Simulation summary

Within r2SCAN, CuTi₂O₂(PO₄)₂ (P2₁/c) is found to have a hull distance of 0.0 meV/atom, an E_coh per atom of 5.80 eV atom⁻¹ and a density ρ of 3.60 g cm⁻³. Measurements on it find a density of 3.729 g/cm³ (α, powder, calculated from X-ray cell, X-ray diffraction).

Within r2SCAN+U and HSE06, Ni₃B₇O₁₃Cl (F4̄3c) (remark: has imaginary modes) is found to have an electronic contribution to the dielectric constant of 3.23, an index of refraction of 1.80, an optical anisotropy Δn of 0.000, an electronic zero-frequency reflectivity R(0) of 0.081, an αel of 21.9 Å³ per formula unit and a highest polar longitudinal optical phonon frequency of 1275 cm⁻¹.